orthorhombic Ti2Cr (space group Cmcm) by DFT-r2SCAN => cell volume V (12 atoms) 197.0 Å³
hauerite (MnS2) by DFT-r2SCAN => unit cell volume (Z = 4) 222.7 Å³
Ti2CoNiPt4Al4 (space group Cm) by DFT-r2SCAN => unit-cell volume 337.4 Å³, number of atoms in the cell 24
triclinic Ge5As4P25 (space group P1) by r2SCAN+rVV10 => unit cell volume (Z = 1) 616.4 Å³
ScTiH3 (space group P4/nmm) by DFT-r2SCAN => unit cell volume 93.40 Å³, number of atoms in the cell 10, volume per atom 9.340 Å³
orthorhombic Ba2GaAsP (space group Pmmn) by r2SCAN+rVV10 => unit-cell volume 302.5 Å³, number of formula units Z 2, volume per atom 30.25 Å³
orthorhombic DyNiAl2 (space group Cmcm) by DFT-r2SCAN => unit cell volume (16 atoms) 281.3 Å³, volume per atom 17.58 Å³
hexagonal BaSrV2S6 (space group P-6m2) by SevenNet-l3i5 (machine-learned potential) => unit cell volume 218.3 Å³, number of atoms in the cell 10, volume per atom 21.83 Å³
rhombohedral KTlSr2Br6 (space group R3) by B3PW91 => conventional cell volume (hexagonal axes, 30 atoms) 1208 Å³
monoclinic In6AlSb2As5 (space group Cm) by DFT-PBEsol => volume of the conventional unit cell 812.8 Å³, number of atoms in the cell 28
monoclinic TiWGe2Si2 (space group C2) by DFT-PBEsol => volume of the unit cell (12 atoms) 172.5 Å³, volume per atom 14.37 Å³
triclinic Pb2HgBr6 (space group P-1) by rev-vdW-DF2 => unit cell volume 305.8 Å³, number of formula units Z 1, volume per atom 33.98 Å³